Calculated properties

DFT-r2SCAN predicts that CaCuF<sub>6</sub> in R-3m, No. 166 has an E_above_hull of 68 meV per atom, an atomization energy per atom of 3.77 eV/atom, a DOS at E<sub>F</sub> of 0.22 per eV per atom, a γ<sub>band</sub> of 4.16 mJ/(mol K²) and a crystal density of 3.97 g cm⁻³.
DFT-PBEsol predicts that Bi<sub>2</sub>ScAlO<sub>6</sub> in R3, No. 146 has a one-third of the trace of the high-frequency dielectric tensor of 6.271, an average linear CTE at 300 K of 6.282 ppm/°C, a Grüneisen γ(300 K) of 0.832, an isobaric heat capacity C<sub>p</sub> at T = 300 K of 200.1 J/(mol K), an entropy (298.15 K) of 219.5 J/(mol K) and a direction-averaged n(0) of 2.504.
a learned potential, harmonic, on a structure that the potential relaxed and DFT didn't predicts that Ca<sub>10</sub>LaPd<sub>10</sub>F<sub>63</sub> in P3, No. 143 has a zero-point vibrational energy (ZPVE) from a machine-learning interatomic potential of 56.4 meV per atom and a MLIP vibrational entropy S<sub>vib</sub> at 298 K of 2092 J/(mol K).
DFT-r2SCAN predicts that ScNbZn<sub>4</sub> in F-43m, No. 216 has an E_above_hull of 56 meV per atom, an atomization energy per atom of 2.99 eV/atom, a DOS at E<sub>F</sub> of 0.32 per eV per atom, a γ<sub>band</sub> of 4.56 mJ/(mol K²) and a crystal density of 7.01 g cm⁻³.
r²SCAN+rVV10 gives KEu2I5 in P21/c a S<sub>vib</sub>(50 K) of 101.6 J/(mol K), a S<sub>vib</sub>(100 K) of 213.6 J/(mol K), a S<sub>vib</sub>(200 K) of 344.8 J/(mol K), a S<sub>vib</sub>(298 K) of 423.2 J/(mol K), a S<sub>vib</sub>(600 K) of 561.6 J/(mol K) and a S<sub>vib</sub>(1000 K) of 663.2 J/(mol K).
r²SCAN+rVV10 predicts that AgAlSe2 in P-4m2 has an isochoric heat capacity C<sub>V</sub> at T = 50 K of 37.2 J/(mol K), an isochoric heat capacity C<sub>V</sub> at T = 100 K of 63.2 J/(mol K), an isochoric heat capacity C<sub>V</sub> at T = 200 K of 85.2 J/(mol K), an isochoric heat capacity C<sub>V</sub> at T = 298 K of 92.4 J/(mol K), an isochoric heat capacity C<sub>V</sub> at T = 600 K of 98.0 J/(mol K) and an isochoric heat capacity C<sub>V</sub> at T = 1000 K of 99.2 J/(mol K).
PBEsol+DMFT predicts that IrNi3Pd2 in Amm2 has a linear specific heat coefficient γ of 48.816 mJ/(mol K²).
DFT-r2SCAN gives Sr<sub>2</sub>Rh in Fm-3m, No. 225 an E_above_hull of 94 meV per atom, an atomization energy per atom of 3.12 eV/atom, a DOS at E<sub>F</sub> of 1.11 per eV per atom, a γ<sub>band</sub> of 7.86 mJ/(mol K²) and a crystal density of 4.78 g cm⁻³.
PBEsol+DMFT predicts that the (10-10) IrCo<sub>4</sub>Pt surface in P-3m1, No. 164 (film 4.5 angstroms in thickness) has a linear specific heat coefficient γ of 151.56 mJ/(mol K²).
DFT-r2SCAN gives Ba<sub>5</sub>Sr<sub>24</sub> in R3m, No. 160 an E_above_hull of 27 meV per atom, an atomization energy per atom of 1.82 eV/atom, a DOS at E<sub>F</sub> of 0.91 per eV per atom, a γ<sub>band</sub> of 62.1 mJ/(mol K²) and a crystal density of 2.66 g cm⁻³.
harmonic phonons (r²SCAN, with PBEsol's Born charges) predicts that LiGdTe<sub>2</sub> in P3m1, No. 156 has a ratio of upper to lower edge energy of the lowest-energy phonon gap with the r2SCAN meta-GGA (taken as 1 if gapless) of 1.36, a r2SCAN ZPE of 24.7 meV per atom, a phonon entropy at 298 K calculated with r2SCAN of 165.6 J/(mol K), a harmonic phonon specific heat C<sub>ph</sub> at 298 K using the r2SCAN functional of 95.2 J/(mol K) and a volumetric heat capacity at 298 K in the harmonic approximation (r2SCAN) of 1.23 MJ/(m³·K).
r²SCAN+rVV10 predicts that KTaSe3 in P63mc has an E_above_hull of 21 meV per atom, an atomization energy per atom of 4.55 eV/atom, a DOS at E<sub>F</sub> of 0.12 per eV per atom, a γ<sub>band</sub> of 1.40 mJ/(mol K²), a crystal density of 5.49 g cm⁻³ and a ΔE<sub>f</sub> with SOC of -1.079 eV/atom.
Experiment gives YMgAl4 (MgZn2 type, P63/mmc) a density of 3.48 g/cm³ (X-ray density, X-ray diffraction). DFT-r2SCAN gives YMgAl<sub>4</sub> in P-3m1, No. 164 an E_above_hull of 28 meV per atom, an atomization energy per atom of 3.66 eV/atom, a DOS at E<sub>F</sub> of 0.40 per eV per atom, a γ<sub>band</sub> of 5.64 mJ/(mol K²) and a crystal density of 3.18 g cm⁻³.
r²SCAN+U gives Ag<sub>2</sub>CuMnF<sub>8</sub> in I-4m2, No. 119 an E_above_hull of 129 meV per atom, a DOS at E<sub>F</sub> of 0.24 per eV per atom, a γ<sub>band</sub> of 7.0 mJ/(mol K²) and a crystal density of 5.05 g cm⁻³.
PBEsol+DMFT predicts that L12 TiAl<sub>3</sub> has a linear specific heat coefficient γ of 6.072 mJ/(mol K²).
PET-OMAD-S (machine-learned potential) gives VCr<sub>2</sub> in I4/mmm, No. 139 a softest optical mode frequency at q = 0 (negative if unstable) of 232.6 cm-1, an average linear CTE at 300 K of 7.962 ppm/°C, a linear thermal expansion coefficient perpendicular to the c axis at 300 K of 7.809 ppm/°C, a CTE ∥ c at 300 K of 8.269 ppm/°C, a Grüneisen γ(300 K) of 1.686 and an isobaric heat capacity C<sub>p</sub> at T = 300 K of 67.38 J/(mol K).
r²SCAN+U gives Cr<sub>3</sub>B<sub>7</sub>O<sub>13</sub>Br in F-43c, No. 219 a S<sub>vib</sub>(50 K) of 14 J/(mol K), a S<sub>vib</sub>(100 K) of 60 J/(mol K), a S<sub>vib</sub>(200 K) of 168 J/(mol K), a S<sub>vib</sub>(298 K) of 278 J/(mol K), a S<sub>vib</sub>(600 K) of 566 J/(mol K) and a S<sub>vib</sub>(1000 K) of 833 J/(mol K).
DFT-r2SCAN gives CaY<sub>2</sub>Zn in P4mm, No. 99 an E_above_hull of 88 meV per atom, an atomization energy per atom of 3.07 eV/atom, a DOS at E<sub>F</sub> of 0.80 per eV per atom, a γ<sub>band</sub> of 7.52 mJ/(mol K²) and a crystal density of 3.95 g cm⁻³.
DFT-r2SCAN predicts that Zr<sub>2</sub>GaN in P6<sub>3</sub>/mmc, No. 194 has an E_above_hull of 69 meV per atom, an atomization energy per atom of 6.02 eV/atom, a DOS at E<sub>F</sub> of 0.31 per eV per atom, a γ<sub>band</sub> of 2.92 mJ/(mol K²) and a crystal density of 6.86 g cm⁻³.
r²SCAN, harmonic, at constant volume gives Ca3ZnO in Imma a harmonic phonon specific heat C<sub>ph</sub> at 298 K using the r2SCAN functional of 116.0 J/(mol K).
PBEsol+DMFT gives VCrC in P3m1, No. 156 a linear specific heat coefficient γ of 4.830 mJ/(mol K²).
DFT-r2SCAN gives HfPd<sub>2</sub>Zn<sub>3</sub> in P4mm, No. 99 an E_above_hull of 86 meV per atom, an atomization energy per atom of 3.59 eV/atom, a DOS at E<sub>F</sub> of 0.44 per eV per atom, a γ<sub>band</sub> of 6.18 mJ/(mol K²), a crystal density of 10.6 g cm⁻³ and a ΔE<sub>f</sub> with SOC of -0.431 eV/atom.
DFT-r2SCAN gives Mg6ZnAl in P-6m2 an E_above_hull of 29 meV per atom, an atomization energy per atom of 1.93 eV/atom, a DOS at E<sub>F</sub> of 0.35 per eV per atom, a γ<sub>band</sub> of 6.56 mJ/(mol K²) and a crystal density of 2.46 g cm⁻³.
PET-OMAD-S (machine-learned potential) gives Nb<sub>3</sub>Au in P4/mmm, No. 123 a softest optical mode frequency at q = 0 (negative if unstable) of 111.9 cm-1, an average linear CTE at 300 K of 10.07 ppm/°C, a Grüneisen γ(300 K) of 2.238, an isobaric heat capacity C<sub>p</sub> at T = 300 K of 97.44 J/(mol K) and an entropy (298.15 K) of 148.76 J/(mol K).